{"compound": "MoRh2 intermetallic", "space_group": "Pnma", "method": "r²SCAN", "nearest-neighbour bond length d(Mo–Rh) [angstrom]": 2.66}
{"compound": "CuMnIn2Se4", "space_group": "I-42m", "method": "r²SCAN+rVV10", "nearest-neighbour bond length d(Cu–Se) [angstrom]": 2.43, "nearest-neighbour bond length d(Mn–Se) [angstrom]": 2.53, "nearest-neighbour bond length d(In–Se) [angstrom]": 2.67}
{"compound": "Cu2ZrTe3 (copper zirconium telluride)", "space_group": "C2/m", "method": "r²SCAN+rVV10", "nearest-neighbour bond length d(Cu–Te) [angstrom]": 2.58, "nearest-neighbour bond length d(Zr–Te) [angstrom]": 2.76}
{"compound": "MgV6O5F19", "space_group": "P1", "method": "r²SCAN+U+rVV10", "nearest-neighbour bond length d(V–O) [angstrom]": 1.60, "nearest-neighbour bond length d(V–F) [angstrom]": 1.71, "nearest-neighbour bond length d(Mg–F) [angstrom]": 1.95}